1. alpha-elemental tin (Fd-3m), +4.5% (001) biaxial strain: r²SCAN mean lattice thermal conductivity at 300 K 18.73 W/(m K), lattice thermal conductivity across the c axis at 300 K 19.90 W/(m K), lattice thermal conductivity along the c axis at 300 K 16.39 W/(m K), mean lattice thermal conductivity at 300 K with a single isotope of each element 19.68 W/(m K); vs observed: unstrained Sn (I41/amd): thermal conductivity 74 W/(m K) (in the basal plane, 300 K), thermal conductivity 0.516 W/(cm K) (along c, 298.2 K); unstrained Sn (white, I41/amd): thermal conductivity 62.8 W/(m K) (273 K)
2. ZrCrFe (Amm2): r²SCAN nearest neighbours (Cr–Cr) 2.47 Å, nearest neighbours (Cr–Fe) 2.50 Å, nearest neighbours (Zr–Cr) 2.90 Å